r2SCAN with HSE06 band edges run on V2O3(SeO4)2 (C2/c), interstitial Li, in equilibrium with the phases into which the crystal would decompose finished: midgap formation energy = 0.04 eV
r2SCAN+rVV10 with HSE06 band edges run on rhombohedral BiInTe2 (R3m, rhombohedral), tin replacing indium, Δμ at the growth limit of lowest defect ΔHf (remark: The perfect crystal gains by a distortion that a defect or a carrier set off in another calculation, so it is probably unstable at 0 K, and these numbers are for the undistorted form) finished: midgap formation energy = 0.14 eV
r2SCAN with HSE06 band edges run on monoclinic GeIrSe (P21, monoclinic), sulfur replacing selenium, 2a site (0.34, 0.26, 0.94), most favorable growth conditions for the defect finished: midgap formation energy = -0.03 eV
r2SCAN with HSE06 band edges run on Y4Al2O9 (P21/c), Al vacancy, site 4e at 0.09 0.68 0.38, in the growth that favours it most finished: midgap formation energy = 2.88 eV
r2SCAN with HSE06 band edges run on orthorhombic RbMoO3(IO3) (Pna21, orthorhombic), praseodymium replacing rubidium, in equilibrium with the competing phases the host would decompose into (remark: further charges may be stable) finished: midgap formation energy = 2.32 eV
r2SCAN with HSE06 band edges run on orthorhombic Ag3AsS4 (Pmn21, orthorhombic), phosphorus replacing sulfur, 4b (0.23 0.66 0.58), allowed μi giving the lowest defect E_form (remark: further charges may be stable) finished: midgap formation energy = 2.59 eV
r2SCAN with HSE06 band edges run on rhombohedral BaAl2Sb2O7 (R32, rhombohedral), fluorine replacing oxygen, 3b (0 0 0.5), allowed μi giving the lowest defect E_form finished: midgap formation energy = 1.11 eV
r2SCAN+rVV10 with HSE06 band edges run on monoclinic K2ThSeS2 (C2/m, monoclinic), missing thorium atom, Δμ at the growth limit of lowest defect ΔHf (remark: further charges may be stable) finished: midgap formation energy = 3.41 eV
r2SCAN with HSE06 band edges run on cubic SrMgNiH4 (P213, cubic), missing nickel atom, in equilibrium with the competing phases the host would decompose into (remark: further charges may be stable) finished: midgap formation energy = 0.73 eV
r2SCAN+rVV10 with HSE06 band edges run on 2H-WS2 (P63/mmc), Sb on S's site, in the growth that favours it most finished: midgap formation energy = 0.98 eV
r2SCAN with HSE06 band edges run on PtS (P42/mmc), interstitial Li, in the growth that favours it most finished: midgap formation energy = 0.49 eV
r2SCAN with HSE06 band edges run on Al2(CN2)3 (R-3c), Mg on Al's site, in equilibrium with the phases into which the crystal would decompose (remark: further charges may be stable) finished: midgap formation energy = 0.47 eV
r2SCAN with HSE06 band edges run on rhombohedral CaSnF6 (R-3, rhombohedral), tin antisite on the calcium site, Δμ at the growth limit of lowest defect ΔHf (remark: further charges may be stable) finished: midgap formation energy = -0.46 eV
r2SCAN with HSE06 band edges run on monoclinic CdSO4·H2O (P21/c, monoclinic), lithium interstitial, Δμ at the growth limit of lowest defect ΔHf (remark: further charges may be stable) finished: midgap formation energy = 0.70 eV
r2SCAN with HSE06 band edges run on monoclinic HfAs8O18 (C2/c, monoclinic), hydrogen interstitial, Δμ at the growth limit of lowest defect ΔHf finished: midgap formation energy = 1.36 eV
r2SCAN with HSE06 band edges run on Sr2CaBN3 (P4/mmm), interstitial H, in the growth that favours it most (remark: further charges may be stable) finished: midgap formation energy = -0.03 eV